Compound, Space group, Method, Result
Ca4Pt2Zn3, "C2/m, #12", r2SCAN, bare intraband plasma frequency ħω_p 3.44 eV; minimum unscreened plasma energy over polarizations 2.78 eV; lowest plasmon excitation energy 9.02 eV; plasmonic figure of merit −ε′/ε″ at 633 nm 0.68; α_s (opaque sample) 37 %; visible transmittance T_vis at a film thickness of 10 nm 38 %
Rb4Mn3F10, "I4/mmm, #139", r2SCAN+U, K_0 56 GPa
Ag3CuS2, "R-3m, #166", r2SCAN+rVV10, ΔE_f -0.04 eV per atom
C13H9NO5, P-1, r2SCAN+rVV10, volume 9.7 Å³/atom